Computed values

- Hg0.5Zn0.5Se/In0.6875Al0.3125P on In0.25Ga0.75As(110): HSE06 with spin–orbit coupling (remark: this method failed a lab check: barrier for electrons) E<sub>c</sub>(second layer) - E<sub>c</sub>(first layer) 1.05 eV
- BaFeO<sub>3</sub> [P6<sub>3</sub>/mmc]: r2SCAN+U 5d-projected local density of states at the Fermi level per eV per barium atom 0.008, 3d-projected local density of states at the Fermi level per eV per iron atom 0.091, 2p-projected local density of states at the Fermi level per eV per oxygen atom 0.091
- SrMgNI [P63mc]: PBEsol Debye temperature Θ<sub>D</sub> from the average sound velocity 278.1 K
- MnSnCl<sub>4</sub> [Pmn2<sub>1</sub>]: r2SCAN+U+rVV10 calculated E<sub>g</sub>^dir 3.67 eV, calculated band gap including spin-orbit coupling 3.47 eV